Calculated properties

Calculations on Lu₂O₃ (No. 12) with HSE06 yield a calculated bandgap of 5.51 eV. As measured, Lu2O3 (cubic, Ia-3) has a band gap of 5.8 eV. Calculations on a substitutional magnesium impurity at the ruthenium site (Mg_{Ru}) in RuAl₂ (No. 139) (1/9 substitution) with r²SCAN+rVV10 (remark: doubtful: it includes the strain energy of another functional's geometry) yield a substitution energy E_sub of 3.00 eV.